{"compound": "Sr5Si3–Si(110) interface", "method": "r2SCAN with HSE06 band edges", "electron Schottky barrier [eV]": 0.45, "hole Schottky barrier [eV]": 0.67}